At the RPA@r2SCAN level, ZrIrAs [P42/mmc] shows an energy difference ΔE with respect to the F-43m ordered configuration of 399.3 meV atom⁻¹.